First-principles data

Crystal & Space group & System & Theory & Remark & Result \\
\hline
LaRuIrSi2 & I-4m2 & - & r²SCAN & - & modulus of rigidity 96.3 GPa; Young's modulus E 235 GPa; Poisson coefficient 0.22; theoretical density 9.13 g/cm^3; hydrostatic bulk modulus 135 GPa; universal elastic anisotropy index 0.40 \\
CoGe2 & C2/m & - & r²SCAN & - & C44 106 GPa; C55 87.5 GPa; C66 67.7 GPa; C15 3.9 GPa; C25 -4.0 GPa; C35 11.9 GPa \\
Ti3Mo2WB6 & C2 & - & r²SCAN & - & minimum optical phonon frequency ω$_{min}$ at the Γ point (imaginary modes negative) 193.7 cm^-1 \\
BaCuIn$_2$Sn & No. 107 & - & r²SCAN & - & volume 26 Å3/atom \\
Ca2LaCu4Ga2 & C2/m & - & r²SCAN & - & density of states at the Fermi level 0.52 per eV per atom \\
BiSnTe2 & Cmcm & - & r2SCAN+rVV10 & - & Im ε$_{inter}$ at ħω = 3 eV 12; Im ε$_{inter}$ at ħω = 5 eV 2.8 \\
Ba3CuTa2O9 & C2/m & - & r²SCAN & - & distance to the convex hull 0.0 meV/atom; E$_{coh}$ 6.40 eV/atom; theoretical density 7.92 g/cm^3; heat of formation with spin-orbit effects included -2.962 eV/atom \\
Y2ZrInO & P4/mmm & - & r²SCAN & - & number of 5p electrons per indium atom in filled states 2.5; barycentre of the filled part of the In 5p band referenced to the Fermi energy -2.26 eV; number of 2p electrons per oxygen atom in filled states 4.8; barycentre of the filled part of the O 2p band referenced to the Fermi energy -6.87 eV \\
C$_2$H$_6$Br$_2$SSe & No. 14 & - & rVV10 & - & minimum optical phonon frequency ω$_{min}$ at the Γ point (imaginary modes negative) 12.60 cm^-1 \\
Ca6Si2Sb & Immm & - & r²SCAN & - & volume-normalized absorption cross section of a small nanosphere in water (400–700 nm) 14 μm²/μm³; volume-normalized absorption cross section of a small nanosphere in water (700–1350 nm) 4.6 μm²/μm³ \\
ordered Sr$_{0.5}$Ca$_{0.5}$F$_2$ & No. 123 & 3 + 3 superlattice & HSE06 & - & volume 15 Å3/atom \\
Ba2Ti3O8 & C2/m & (110) surface, ending in O over O and BaTi, from the bulk band edges & r²SCAN & - & VBM depth below vacuum 5.1 eV \\
Ag$_{14}$AlSn & No. 38 & - & r²SCAN & - & number of 4d electrons per silver atom in filled states 9.9; barycentre of the filled part of the Ag 4d band referenced to the Fermi energy -4.88 eV; number of 3p electrons per aluminum atom in filled states 2.6; barycentre of the filled part of the Al 3p band referenced to the Fermi energy -3.63 eV; number of 5s electrons per tin atom in filled states 1.5; barycentre of the filled part of the Sn 5s band referenced to the Fermi energy -7.67 eV \\
MgNiSiO4 & Pnma & - & r2SCAN+U & - & C11 222 GPa; C12 93.3 GPa; C13 90.1 GPa; C22 251 GPa; C23 87.7 GPa; C33 343 GPa \\
MgZr$_3$ & No. 139 & +1.5% biaxial strain in the (001) plane & EAM (force field) & - & volume 23 Å3/atom \\
CaAg$_2$NpCl$_8$ & No. 10 & - & r2SCAN+rVV10 & - & calculated band gap 1.0 eV \\
Ta$_{10}$Nb$_2$Ru$_3$ & No. 8 & - & HSE06 & - & DOS within ~0.4 eV of E$_F$ 0.511 states/eV per atom \\
monoclinic C20H15AuN2Sn & C2/c, monoclinic & - & r2SCAN+rVV10 & - & Pugh's ductility index (B/G) 3.03; speed of longitudinal sound waves 3.14 km s⁻¹; transverse sound velocity 1.50 km s⁻¹; average speed of sound 1.69 km s⁻¹; characteristic Debye temperature Θ 223 K; minimum lattice contribution to the thermal conductivity 0.67 W m⁻¹ K⁻¹ \\
Ca2CuO2Br2 & I4/mmm & - & r2SCAN+rVV10 & - & F$_{vib}$(50 K) 41 meV/atom; F$_{vib}$(100 K) 38 meV/atom; F$_{vib}$(200 K) 22 meV/atom; F$_{vib}$(298 K) -4 meV/atom; F$_{vib}$(600 K) -125 meV/atom; F$_{vib}$(1000 K) -343 meV/atom \\
InGa$_5$Sb$_6$ & No. 1 & neutral vacant Sb site (Va$_\text{Sb}$) (site 2 of 6), 24-atom cell, from the pure elements & PBEsol & doubtful & formation enthalpy 2.1 eV \\
lanthanum hafnate (La$_2$Hf$_2$O$_7$) & No. 12 & - & HSE06+BSE & - & refractive index at 589 nm including excitonic effects 1.956 \\
C$_2$Br$_2$F$_4$ & No. 14 & - & r2SCAN+rVV10 shifted to the HSE06 gap & - & static index of refraction (electronic only) 1.61; optical permittivity ε$_{opt}$ 2.60; refractive index n (λ = 589 nm) 1.63; optical anisotropy Δn in the long-wavelength limit 0.209; Δn(589 nm) 0.226; Abbe number (ν$_d$) 48 \\
Sc$_2$V$_2$O$_7$ & No. 2 & (100)-oriented surface, O termination above O and Sc & r2SCAN+U & - & calculated band gap at the surface 0.72 eV \\
La$_2$Pd$_2$Te & No. 127 & - & r2SCAN+rVV10 & - & compression modulus 80 GPa \\